Simulation summary

Formula, Space group, Theory, Unit cell volume [Å³], Number of atoms in the cell, Volume per atom [Å³]
CdSn₂Se₂Te, No. 5, PET-OMat-S (machine-learned potential), 339.0, 12, 28.25